First-principles data

Calculations on Ti3S4 in #176 with r2SCAN yield a magnetic moment per formula unit of 0.00 μB.

With r2SCAN, we obtain for Ba3SrRu2O9 in #15 a magnetic moment per formula unit of 0.00 μB.

Calculations on BaOsIrB2 in #43 with r2SCAN yield a magnetic moment per formula unit of 0.00 μB.

With r2SCAN, we obtain for Ag2MgSiTeS3 in Cm a magnetic moment per formula unit of 0.00 μB.

With r2SCAN, we obtain for La2Pd2Cd in #127 a magnetic moment per formula unit of 0.00 μB.

Calculations on Li2Ni3F8 in #166 with LDA+U yield a magnetic moment per formula unit of 6.00 μB.

With r2SCAN, we obtain for Al4SiO2N4 in R3m a magnetic moment per formula unit of 0.00 μB.

With PBE, we obtain for Th2AsCl2 in #166 a magnetic moment per formula unit of 0.00 μB.

With HSE06, we obtain for NaY(CO3)2 in #160 a magnetic moment per formula unit of 0.00 μB.

Calculations on BiHfSbO6 in #149 with r²SCANh yield a magnetic moment per formula unit of 0.00 μB.

With r2SCAN, we obtain for LiAg2Cl3 in P-3m1 a magnetic moment per formula unit of 0.00 μB.

Calculations on B4 MgO with r²SCAN+rVV10 yield a magnetic moment per formula unit of 0.00 μB.

With r²SCAN+rVV10, we obtain for CsGaS2-mC16 a magnetic moment per formula unit of 0.00 μB.

With HSE06+D3, we obtain for Cs4Na3SrSbTe3 in #12 a magnetic moment per formula unit of 0.00 μB.

Calculations on Mn2FeInC in P4/mmm with r2SCAN yield a magnetic moment per formula unit of 0.00 μB.

Calculations on MnCuAs in P-62m with PBE yield a magnetic moment per formula unit of 0.00 μB.

With r2SCAN, we obtain for BaMg2O3 in #71 a magnetic moment per formula unit of 0.00 μB.

Calculations on Ba2HgS3 in Pnma with r2SCAN yield a magnetic moment per formula unit of 0.00 μB.

Calculations on AgAuI2 in #15 with HSEsol yield a magnetic moment per formula unit of 0.00 μB.

With HSEsol, we obtain for hexagonal Laves phase GdRu2 a magnetic moment per formula unit of 6.16 μB.

Calculations on CsMnVF6 in #149 with rev-vdW-DF2+U (remark: another spin order may be lower) yield a magnetic moment per formula unit of 7.00 μB.

Calculations on WOCl4 in I4 with r²SCAN+U+rVV10 yield a magnetic moment per formula unit of 0.00 μB.

With r²SCANh, we obtain for K6CrSbTe3 in #186 a magnetic moment per formula unit of 3.00 μB.

Calculations on AuTaO4 in #2 with r2SCAN yield a magnetic moment per formula unit of 0.00 μB.